Simulation summary

- CoGa5LaNi (space group Imm2, orthorhombic): r2SCAN+rVV10 volume of the conventional unit cell 265.7 Å³, number of formula units Z 2
- AuIn3Ti4 (space group P4/mmm, tetragonal): r2SCAN+SOC cell volume V (Z = 1) 146.8 Å³
- Cl2HLi (space group Pmn2_1, orthorhombic): r²SCAN unit cell volume 135.0 Å³, number of atoms in the cell 8, volume per atom 16.88 Å³
- fluorite-type copper dialuminide: PBEsol volume of the unit cell (Z = 4) 187.8 Å³, volume per atom 15.65 Å³
- zinc telluride (ZnTe) (space group F-43m, cubic): r²SCAN unit cell volume 228.7 Å³, number of formula units Z 4
- Ge3SeTe2 (space group P-3m1, trigonal): r2SCAN+rVV10 cell volume (6 atoms) 148.3 Å³
- Cl2PbSSr (space group P2/m, monoclinic): r2SCAN+rVV10 cell volume V (Z = 2) 292.3 Å³
- Ba3O9ScZr2 (space group P-3m1, trigonal): r²SCAN unit cell volume 222.3 Å³, number of formula units Z 1
- H6LiMnRb2 (space group P-3m1, trigonal): r2SCAN+rVV10 volume of the unit cell 142.7 Å³, number of formula units Z 1
- Cu3W (space group Fm-3m, cubic): r2SCAN-L unit cell volume 205.3 Å³, number of atoms in the cell 16
- OsSSi (space group Pmn2_1, orthorhombic): r²SCAN volume of the unit cell (6 atoms) 91.86 Å³, volume per atom 15.31 Å³
- GaO3Y (space group R-3c, rhombohedral): MACE-MPA-0 (machine-learned potential) volume of the conventional unit cell (hexagonal axes, 30 atoms) 341.3 Å³
- ordered Hg0.5Zn0.5Se (space group P3m1, trigonal): LAK volume of the unit cell 109.6 Å³, number of atoms in the cell 4
- K5NaTe3 (space group P-62m): vdW-DF2 unit cell volume 394.2 Å³, number of atoms in the cell 9
- Mg3ZnIn2 (space group P-62m): PET-MAD-S 1.6 (machine-learned potential) cell volume 127.3 Å³, number of formula units Z 1
- F2I2PbSn (space group P4mm, tetragonal): PET-MAD-S 1.6 (machine-learned potential) conventional cell volume (6 atoms) 159.1 Å³
- ordered Hg0.5Zn0.5Te (space group P-4m2, tetragonal): MACE-MPA-0+D3(BJ) (machine-learned potential) volume of the conventional unit cell 127.3 Å³, number of atoms in the cell 4
- O3Se3W2 (space group Cmm2, orthorhombic): r2SCAN+D3(BJ)-ATM unit cell volume (Z = 2) 418.4 Å³, volume per atom 26.15 Å³
- magnesium bismuthate (Bi2MgO6) (space group P321, trigonal): r²SCAN unit cell volume 332.1 Å³, number of formula units Z 3, volume per atom 12.30 Å³
- As3Ga2In2P (space group Pm, monoclinic): PBE+D3 unit cell volume 203.9 Å³, number of formula units Z 1
- Ge3Si6Sn (space group Imm2, orthorhombic): r²SCAN cell volume V 442.6 Å³, number of formula units Z 2
- stannic selenide (SnSe2) (space group Pbcn, orthorhombic): LDA cell volume V 305.3 Å³, number of atoms in the cell 12
- HfNb3C4 (space group Cmmm): r²SCAN volume of the conventional unit cell (Z = 2) 184.3 Å³
- Mg5SSe5Zn (space group R3, rhombohedral): HSE06 unit cell volume (hexagonal axes, Z = 3) 904.0 Å³, volume per atom 25.11 Å³